| Crystal | Space group | Method | Result |
|---|---|---|---|
| CuMnB8 | C2/m | PET-OMat-S (machine-learned potential) | unit cell volume 156.1 Å³; number of atoms in the cell 20 |
| Fe2P-type Pt2Ge | - | PBEsol | cell volume V 136.9 Å³; number of formula units Z 3 |
| Li2TlAsSe2S2 | Fmm2 | SCAN0 | unit cell volume (Z = 4) 760.6 Å³ |
| γ-CuTi | P4/nmm | PET-OMat-S (machine-learned potential) | cell volume (4 atoms) 57.37 Å³ |
| Hg2PbMgTe4 | I-42m | PET-MAD-S 1.6+D3(BJ) (machine-learned potential) | unit-cell volume 597.7 Å³; number of atoms in the cell 16 |
| Bi2Ge3O9 | P63/m | rev-vdW-DF2 | cell volume V 421.8 Å³; number of atoms in the cell 28 |
| PtBa3 | R-3 | HSE06 | unit-cell volume (hexagonal axes) 1266 Å³; number of formula units Z 6 |
| AlCu2SeS2 | Cc | r2SCAN | unit cell volume 457.7 Å³; number of formula units Z 4 |
| D022 Ni3Nb | - | LDA | volume of the conventional unit cell (8 atoms) 92.32 Å³; volume per atom 11.54 Å³ |
| Ba2FeB2O6 | P-1 | r2SCAN+U | cell volume V (11 atoms) 140.9 Å³ |
| Ga2TeSe | R3m | MACE-MPA-0+D3(BJ) (machine-learned potential) | unit-cell volume (hexagonal axes) 323.5 Å³; number of formula units Z 3 |
| Sc8CoIn3 | P63mc | r2SCAN | volume of the conventional unit cell (24 atoms) 529.0 Å³ |